Q: What does r2SCAN meta-GGA give for rhombohedral TaV5C3 (R3)?
A: The cell volume V (hexagonal axes) is 305.8 Å³ and the number of formula units Z is 3.

Task: estimate the DFT (PBEsol) result for tetragonal HfTi2InB (P4/mmm).
Answer: unit cell volume 84.12 Å³ and number of formula units Z 1

Task: estimate the DFT (PBEsol) result for orthorhombic BaI2 (Pnma).
Answer: unit-cell volume (Z = 4) 485.6 Å³

Task: estimate the DFT (PBE) result for ScSi2NbO8 (I-4m2).
Answer: unit cell volume 254.6 Å³ and number of formula units Z 2

Task: estimate the r²SCAN+rVV10 result for monoclinic Na6HfSn2S9 (C2/m).
Answer: cell volume (Z = 4) 1488 Å³

Task: estimate the PET-OMat-S (machine-learned potential) result for tetragonal SrAgIn2Sn (I4mm).
Answer: unit cell volume 278.9 Å³ and number of atoms in the cell 10

Q: What does RPBE give for PtPb (P63/mmc)?
A: The cell volume (Z = 2) is 94.33 Å³.

Q: What does r2SCAN meta-GGA give for double perovskite Sr2CoNbO6 (Fm-3m)?
A: The cell volume V is 467.6 Å³, the number of formula units Z is 4 and the volume per atom is 11.69 Å³.

Q: What does PET-OMat-S+D3(BJ) (machine-learned potential) give for orthorhombic YScAlN3 (Imm2)?
A: The unit-cell volume is 137.4 Å³ and the number of atoms in the cell is 12.

Q: What does r²SCAN+rVV10 give for orthorhombic Hg2ZnS3 (Cmc21)?
A: The cell volume (24 atoms) is 558.2 Å³.

Task: estimate the HSE06 hybrid DFT result for monoclinic Ba4FeCuO6 (C2/m).
Answer: unit-cell volume (Z = 2) 420.9 Å³

Task: estimate the r2SCAN meta-GGA result for V4MnFe3 (P-4m2).
Answer: cell volume (8 atoms) 100.4 Å³

Q: What does MACE-MPA-0 (machine-learned potential) give for tetragonal TiTa (P4/nmm) (remark: doubtful: it relaxed to a cell whose proportions differ from the given one's by over 8%)?
A: The conventional cell volume (Z = 2) is 70.52 Å³.

Q: What does DFT (PBEsol) give for tetragonal In3Al (I4/mmm) (remark: doubtful)?
A: The cell volume V (8 atoms) is 186.2 Å³.

Task: estimate the r2SCAN meta-GGA result for monoclinic TiWN (Cm).
Answer: conventional cell volume 217.5 Å³, number of formula units Z 6 and volume per atom 12.08 Å³

Task: estimate the GAM result for tetragonal AgIn3Sb2Te2 (P-4m2).
Answer: unit-cell volume (8 atoms) 305.3 Å³